First-principles data

According to r2SCAN+U+rVV10, Mn2LiKO4 (Immm) has a cell volume of 183.5 Å³ and a number of formula units Z of 2.
At the EAM (force field) level, Ni2PtFe (P4/mmm) shows a unit cell volume of 46.36 Å³ and a number of atoms in the cell of 4.
According to revPBE+D3(BJ), AgLuCs2I6 (Fm-3m) has a unit-cell volume (Z = 4) of 1716 Å³.
At the rMS-RPBEl level, Ni2Ta (P6/mmm) shows a unit cell volume of 38.42 Å³ and a number of formula units Z of 1.
At the r2SCAN+U level, NaPuC2O6 (Pmc21) shows a cell volume of 232.0 Å³ and a number of formula units Z of 2.
At the r2SCAN+rVV10 level, CoW5Ta6 (Immm) shows a unit cell volume of 390.4 Å³, a number of atoms in the cell of 24 and a volume per atom of 16.27 Å³.
At the PET-OMat-S (machine-learned potential) level, ordered Cd0.25Zn0.75Se (P-4m2) shows a cell volume V of 200.7 Å³ and a number of atoms in the cell of 8.
At the hybrid DFT (HSE06) level, ZnMgCl2 (C2/m) shows a unit cell volume of 236.7 Å³ and a number of formula units Z of 2.
At the GFN1-xTB (tight binding) level, hcp Ru shows a cell volume V of 28.11 Å³ and a number of atoms in the cell of 2.
According to DFT (r2SCAN), FeTlS2 (C2/m) has a conventional cell volume (16 atoms) of 392.6 Å³.
According to DFT (r2SCAN), GaZnTi6 (Pm-3) has a volume of the conventional unit cell of 128.5 Å³ and a number of formula units Z of 1.
At the DFT (r2SCAN) level, HgSeS2 (C2/c) shows a unit cell volume (Z = 4) of 410.4 Å³ and a volume per atom of 25.65 Å³.
At the revM06 level, MgH2CdO2Cl2 (P3m1) shows a conventional cell volume of 112.1 Å³ and a number of formula units Z of 1.
At the GFN1-xTB (tight binding) level, GeC (Imm2) shows a conventional cell volume (12 atoms) of 153.3 Å³ and a volume per atom of 12.78 Å³.
At the r2SCAN0 level, CsPO3 (Pnma) shows a cell volume of 393.4 Å³ and a number of atoms in the cell of 20.
According to hybrid DFT (HSE06), ZnMgSi2As4 (Pc) has a unit cell volume of 362.0 Å³ and a number of formula units Z of 2.